First-principles data

Q: What does r2SCAN+rVV10 give for cubic ZnSe (111)A on top of trigonal La2O3 (0001)?
A: The work of separation is 1.13 J/m², the shortest distance across is 2.04 Å and the interface dipole is 1.14 eV.

Task: estimate the r2SCAN+rVV10 result for orthorhombic CuTe (001) on top of orthorhombic Ca3VN3 (001) (remark: this method failed a lab check: work of separation).
Answer: work of separation 0.984 J/m²

Task: estimate the r2SCAN+rVV10 result for monoclinic TaON (100) on top of cubic ZrO2 (110).
Answer: work of separation 1.79 J/m², shortest distance across 1.79 Å and interface dipole 0.776 eV

Task: estimate the r2SCAN+rVV10 result for tetragonal Ca4Sb2O (001) on top of tetragonal YPO4 (110).
Answer: work of separation 0.501 J/m², shortest distance across 2.38 Å and interface dipole 0.0932 eV